WC run on MoP (molybdenum phosphide) in P-6m2 finished: unit cell volume = 28.46 Å³, number of atoms in the cell = 2
DFT-r2SCAN run on LaRh2PtB in P4/mmm finished: volume of the unit cell = 79.37 Å³, number of atoms in the cell = 5, volume per atom = 15.87 Å³
TM run on tetragonal yttrium niobate finished: cell volume V = 295.7 Å³, number of atoms in the cell = 24
DFT-PBEsol run on rhombohedral lithium niobate in R3c finished: cell volume (hexagonal axes, 30 atoms) = 317.7 Å³